Simulation summary

PBEsol+DMFT run on rhombohedral LaCuO₃, (0001) biaxial strain, ε∥ = +1%, ε⊥ = 0 finished: γel = 3.820 mJ/(mol K²)
PBEsol+DMFT run on In3Ag2Co2Sb3 (P3m1), at 2 GPa finished: γel = 15.43 mJ/(mol K²)
r2SCAN run on RhPt₂Au (P4mm) finished: energy above the ground-state hull = 71 meV/atom, atomization energy per atom = 5.01 eV atom⁻¹, DOS at EF = 0.85 per eV per atom, band value of the electronic specific heat coefficient = 7.96 mJ/(mol K²), calculated density = 18.43 g cm⁻³, formation energy E_f calculated with spin–orbit coupling (SOC) = 0.043 eV atom⁻¹
r2SCAN run on CrCoAs₂ (Pmn2₁) finished: energy above the ground-state hull = 48 meV/atom, atomization energy per atom = 3.75 eV atom⁻¹, DOS at EF = 0.39 per eV per atom, band value of the electronic specific heat coefficient = 3.68 mJ/(mol K²), calculated density = 7.16 g cm⁻³
r2SCAN run on C15 NbCo₂ finished: constant-volume heat capacity (Cv, 50 K) = 14.1 J/(mol K), constant-volume heat capacity (Cv, 100 K) = 41.1 J/(mol K), constant-volume heat capacity (Cv, 200 K) = 63.0 J/(mol K), constant-volume heat capacity (Cv, 298 K) = 69.0 J/(mol K), constant-volume heat capacity (Cv, 600 K) = 73.2 J/(mol K), constant-volume heat capacity (Cv, 1000 K) = 74.4 J/(mol K)
r2SCAN run on La₂Ni₆B (R-3m) finished: energy above the ground-state hull = 172 meV/atom, atomization energy per atom = 4.85 eV atom⁻¹, DOS at EF = 0.31 per eV per atom, band value of the electronic specific heat coefficient = 6.57 mJ/(mol K²), calculated density = 8.37 g cm⁻³
PBEsol+DMFT run on Sc₄ZrTaCo₆ (I4/mmm) finished: γel = 49.94 mJ/(mol K²)
r2SCAN run on Mg₆ZnGa₂ (C2/m) finished: energy above the ground-state hull = 84 meV/atom, atomization energy per atom = 1.99 eV atom⁻¹, DOS at EF = 0.35 per eV per atom, band value of the electronic specific heat coefficient = 7.47 mJ/(mol K²), calculated density = 3.31 g cm⁻³
r2SCAN run on LaPtAlO₆ (P312) finished: vibrational entropy at 50 K = 16.2 J/(mol K), vibrational entropy at 100 K = 49.5 J/(mol K), vibrational entropy at 200 K = 117.9 J/(mol K), vibrational entropy at 298 K = 179.1 J/(mol K), vibrational entropy at 600 K = 312.3 J/(mol K), vibrational entropy at 1000 K = 422.1 J/(mol K)
r2SCAN run on BiInTaO6 (P42nm) finished: energy above the ground-state hull = 99 meV/atom, atomization energy per atom = 5.33 eV atom⁻¹, DOS at EF = 0.19 per eV per atom, band value of the electronic specific heat coefficient = 4.05 mJ/(mol K²), calculated density = 8.37 g cm⁻³, formation energy E_f calculated with spin–orbit coupling (SOC) = -1.975 eV atom⁻¹
r2SCAN run on Pt2B (P21/c) finished: energy above the ground-state hull = 30 meV/atom, atomization energy per atom = 6.11 eV atom⁻¹, DOS at EF = 0.26 per eV per atom, band value of the electronic specific heat coefficient = 1.86 mJ/(mol K²), calculated density = 17.13 g cm⁻³, formation energy E_f calculated with spin–orbit coupling (SOC) = -0.223 eV atom⁻¹
r2SCAN+rVV10 run on K₃NaU₂Te₆ (C2/m) finished: energy above the ground-state hull = 0.0 meV/atom, atomization energy per atom = 3.79 eV atom⁻¹, DOS at EF = 0.19 per eV per atom, band value of the electronic specific heat coefficient = 5.4 mJ/(mol K²), calculated density = 5.32 g cm⁻³, formation energy E_f calculated with spin–orbit coupling (SOC) = -1.213 eV atom⁻¹